DFT results

We ran r2SCAN+rVV10 shifted to the HSE06 gap on Rb₃OF in #15 and found that its computed offset of the absorption onset above the band gap is 0.20 eV, its direct-transition absorption onset at α = 10 × 10⁴ cm⁻¹ is 2.25 eV, its direct contribution to the absorption coefficient at 589 nm is 7.6 per μm and its theoretical maximum power conversion efficiency of a 0.5 μm thick solar cell from direct absorption is 24.6 %.

We ran r2SCAN+U shifted to the HSE06 gap on CoPtSbO₆ in #102 and found that its computed offset of the absorption onset above the band gap is 0.02 eV, its direct-transition absorption onset at α = 10 × 10⁴ cm⁻¹ is 2.26 eV, its direct contribution to the absorption coefficient at 589 nm is 0.00 per μm and its theoretical maximum power conversion efficiency of a 0.5 μm thick solar cell from direct absorption is 17.7 %.

We ran r2SCAN+rVV10 shifted to the HSE06 gap on NiP₂S₆ in #5 and found that its computed offset of the absorption onset above the band gap is 0.14 eV, its direct-transition absorption onset at α = 10 × 10⁴ cm⁻¹ is 1.40 eV, its direct contribution to the absorption coefficient at 589 nm is 41 per μm and its theoretical maximum power conversion efficiency of a 0.5 μm thick solar cell from direct absorption is 27.5 %.

We ran r2SCAN+rVV10 shifted to the HSE06 gap on RbTiTe₂ in #15 and found that its computed offset of the absorption onset above the band gap is 0.35 eV, its direct contribution to the absorption coefficient at 589 nm is 0.052 per μm and its theoretical maximum power conversion efficiency of a 0.5 μm thick solar cell from direct absorption is 15.5 %.

When Mo₃SeCl₇ in #156 is calculated with r2SCAN+U+rVV10 shifted to the HSE06 gap, the computed offset of the absorption onset above the band gap is 0.07 eV, the direct-transition absorption onset at α = 10 × 10⁴ cm⁻¹ is 3.09 eV, the direct contribution to the absorption coefficient at 589 nm is 0.00 per μm and the theoretical maximum power conversion efficiency of a 0.5 μm thick solar cell from direct absorption is 12.7 %.

When GaCrTe₃ in #11 is calculated with r2SCAN+rVV10 shifted to the HSE06 gap, the computed offset of the absorption onset above the band gap is 0.38 eV, the direct-transition absorption onset at α = 10 × 10⁴ cm⁻¹ is 1.77 eV, the direct contribution to the absorption coefficient at 589 nm is 27 per μm and the theoretical maximum power conversion efficiency of a 0.5 μm thick solar cell from direct absorption is 11.7 %.

We ran r2SCAN+rVV10 shifted to the HSE06 gap on Ag3NbBr2Cl6 in C2/m and found that its computed offset of the absorption onset above the band gap is 0.06 eV, its direct-transition absorption onset at α = 10 × 10⁴ cm⁻¹ is 1.77 eV, its direct contribution to the absorption coefficient at 589 nm is 37 per μm and its theoretical maximum power conversion efficiency of a 0.5 μm thick solar cell from direct absorption is 29.1 %.

We ran r2SCAN shifted to the HSE06 gap on Ba₃MgGe₂ in #72 and found that its computed offset of the absorption onset above the band gap is 0.25 eV, its direct-transition absorption onset at α = 10 × 10⁴ cm⁻¹ is 1.19 eV, its direct contribution to the absorption coefficient at 589 nm is 68 per μm and its theoretical maximum power conversion efficiency of a 0.5 μm thick solar cell from direct absorption is 11.0 %.

We ran r2SCAN shifted to the HSE06 gap on CaEu₂V₂O₈ in #166 and found that its computed offset of the absorption onset above the band gap is 0.06 eV, its direct-transition absorption onset at α = 10 × 10⁴ cm⁻¹ is 1.75 eV, its direct contribution to the absorption coefficient at 589 nm is 45 per μm and its theoretical maximum power conversion efficiency of a 0.5 μm thick solar cell from direct absorption is 25.3 %.

We ran r2SCAN shifted to the HSE06 gap + SOC on KBiP2S6 in P21 and found that its computed offset of the absorption onset above the band gap is 0.16 eV, its direct-transition absorption onset at α = 10 × 10⁴ cm⁻¹ is 2.74 eV, its direct contribution to the absorption coefficient at 589 nm is 0.00 per μm and its theoretical maximum power conversion efficiency of a 0.5 μm thick solar cell from direct absorption is 10.8 %.

We ran r2SCAN+rVV10 shifted to the HSE06 gap on BaSiAs₂ in #122 and found that its computed offset of the absorption onset above the band gap is 0.98 eV, its direct-transition absorption onset at α = 10 × 10⁴ cm⁻¹ is 2.64 eV, its direct contribution to the absorption coefficient at 589 nm is 1.2 per μm and its theoretical maximum power conversion efficiency of a 0.5 μm thick solar cell from direct absorption is 13.2 %.

When Cu3O3F in P-1 is calculated with r2SCAN shifted to the HSE06 gap, the computed offset of the absorption onset above the band gap is 0.10 eV, the direct-transition absorption onset at α = 10 × 10⁴ cm⁻¹ is 1.50 eV, the direct contribution to the absorption coefficient at 589 nm is 41 per μm and the theoretical maximum power conversion efficiency of a 0.5 μm thick solar cell from direct absorption is 29.4 %.

When KNbS6 in Cc is calculated with r2SCAN shifted to the HSE06 gap, the computed offset of the absorption onset above the band gap is 0.07 eV, the direct-transition absorption onset at α = 10 × 10⁴ cm⁻¹ is 2.88 eV, the direct contribution to the absorption coefficient at 589 nm is 0.00 per μm and the theoretical maximum power conversion efficiency of a 0.5 μm thick solar cell from direct absorption is 8.8 %.

We ran r2SCAN shifted to the HSE06 gap on TiPN₃ in #2 and found that its computed offset of the absorption onset above the band gap is 0.69 eV, its direct-transition absorption onset at α = 10 × 10⁴ cm⁻¹ is 2.67 eV, its direct contribution to the absorption coefficient at 589 nm is 0.00 per μm and its theoretical maximum power conversion efficiency of a 0.5 μm thick solar cell from direct absorption is 10.6 %.

When Rb₂TeI₄ in #139 is calculated with r2SCAN+rVV10 shifted to the HSE06 gap, the computed offset of the absorption onset above the band gap is 0.70 eV, the direct-transition absorption onset at α = 10 × 10⁴ cm⁻¹ is 3.26 eV, the direct contribution to the absorption coefficient at 589 nm is 0.00 per μm and the theoretical maximum power conversion efficiency of a 0.5 μm thick solar cell from direct absorption is 8.5 %.

When Th₂N₂Se in #164 is calculated with r2SCAN shifted to the HSE06 gap, the computed offset of the absorption onset above the band gap is 0.76 eV, the direct-transition absorption onset at α = 10 × 10⁴ cm⁻¹ is 3.87 eV, the direct contribution to the absorption coefficient at 589 nm is 0.00 per μm and the theoretical maximum power conversion efficiency of a 0.5 μm thick solar cell from direct absorption is 5.4 %.